Computed values

With r2SCAN+rVV10, we obtain for orthorhombic ordered Mg₀.₅Zn₀.₅Te (#31) an energy of the nonpolar reference structure relative to the polar phase of 157 meV per atom.